Calculated properties

When Ga3AlP2Sb2 [Amm2] is calculated with DFT-PBE (remark: doubtful: the gap is so narrow that the bands may be crossed or inverted), the calculated min. direct gap is 0.121 eV.
When Nowotny–Juza LiPZn is calculated with DFT-r2SCAN, the electronic contribution to the dielectric constant from r2SCAN is 8.77.
We ran DFT-PBEsol on AuGeSc [P6₃mc] (+1% biaxial strain in the (0001) plane, other dimensions held) and found that its ⟨d_NN⟩ is 2.681 angstrom, its shortest bond length from Sc to its first coordination sphere is 2.842 angstrom and its longest Sc bond length in the first coordination shell is 3.393 angstrom.
When CdGeN₂ [I4̄2d] is calculated with HSEsol, the net spin moment is 0.00 Bohr magnetons per atom.
We ran DFT (LDA) on Sn3Zn2O5 [I4/mmm] and found that its lowest optical phonon frequency at Γ (imaginary shown as negative) is -351.9 cm⁻¹.
We ran r2SCAN+D4 on F₄O₅S₃ [P1] and found that its calculated band gap is 3.51 eV.
When BH₆ISr₂ [R3m] is calculated with DFT-r2SCAN, the formation energy is -0.69 eV per atom.
When B₃IrS₃ (110) [Cmc2₁] is calculated with DFT-r2SCAN, the surface energy γ is 1.01 J m-2.
We ran r2SCAN+U+rVV10 on CrF₅Sc [C2/c] and found that its density is 3.23 g cm⁻³ and its energy above the convex hull of competing phases is 34 meV/atom.
We ran DFT-r2SCAN on CsCuF₄ [P4/mmm] and found that its density is 4.78 g cm⁻³, its energy above the convex hull of competing phases is -20 meV/atom and its energy of cohesion is 3.55 eV per atom.
When BaSrZr2O6 [Amm2] (+2.4% uniaxial strain along [001]) is calculated with rigid-ion Morse (force field) (remark: doubtful), the strain-induced change in total energy is 5.846 meV/atom and the uniaxial stress σ (positive in tension) is 5.359 GPa.
We ran DFT (LDA) on GaBAs2 [R3m] (-0.75% biaxial strain in the (0001) plane) and found that its calculated band gap is 0.24 eV.
When Au₇Rb₃ [Cmmm] is calculated with HSEsol, the net spin moment is 0.00 Bohr magnetons per atom.
Measurements on InN (P63mc) find a band gap of 0.7 eV (wurtzite, 298 K, approximate). We ran r2SCAN0 on wurtzite InN [P63mc] and found that its calculated min. direct gap is 1.654 eV.
We ran DFT-PBE on a neutral Al vacancy (site 2 of 2) in GaAl4N5 [C2/m] (30-atom cell) and found that its mean outward relaxation of the nearest neighbours around the defect is 0.123 angstrom and its maximum host-atom displacement is 0.143 angstrom.
Experimentally, CK2O3 (monoclinic, P21/c) has a density of 2.43 g/cm³ (given as specific gravity). When alpha-CK₂O₃ [P6₃/mmc] is calculated with DFT-HSE06, the calculated min. direct gap is 4.99 eV, the density is 2.28 g cm⁻³ and the energy above the convex hull of competing phases is 8 meV/atom.
We ran DFT-HSE06 on Au3I2Cl [Cmme] and found that its calculated band gap is 2.36 eV.
When Li₄O₆OsRh [C2] is calculated with DFT-r2SCAN, the maximum atomic magnetic moment μ_max is 1.37 μB, the volume magnetization μ_0M is 0.00 T and the ferromagnetic stabilization energy relative to the lowest competing magnetic order is -3 meV per magnetic atom.
We ran PET-OMat-S (machine-learned potential) on rock-salt HfN [Fm-3m] (-0.8% uniaxial strain along [110]) and found that its lowest optical phonon frequency at Γ (imaginary shown as negative) is 472.9 cm⁻¹.
When Ca₂Li₃O₆Sb [C2/m] is calculated with r2SCAN+rVV10, the formation energy is -2.44 eV per atom.
When AlGeNa [P4/nmm] is calculated with DFT-PBEsol, the formation energy is -0.20 eV per atom.
We ran PET-OMAD-S (machine-learned potential) on Ca3PbSe4 [Pm-3m] and found that its G_VRH is 29.11 GPa, its Young's modulus (Voigt–Reuss–Hill average) is 73.57 GPa, its highest zone-center phonon frequency of the computed cell is 172.2 cm⁻¹, its alloy formation enthalpy from the Fm3̄m parent compounds CaSe and PbSe is 10.92 meV/atom, its Poisson's ratio (Hill) is 0.264 and its polycrystalline longitudinal sound velocity is 4.220 km/s.
When Nowotny–Juza AsLiZn is calculated with DFT-HSE06 (remark: without LO-TO splitting), the highest-frequency Γ mode without LO–TO splitting is 326 cm⁻¹.
We ran Boltzmann equation in PET-OMat, on a structure that the potential relaxed and DFT didn't on CuTbTe₂ [P2₁/c] (temperature: 300) and found that its MLIP-BTE fraction of phonon thermal conductivity arising from intermode tunneling at 300 K is 20 %, its relative contribution of four-phonon processes to the scattering of heat-carrying modes at 300 K, from the Boltzmann transport equation with a machine-learned potential is 10 % and its Λ_50 at 300 K (phonon BTE, MLIP) is 17.2 nm.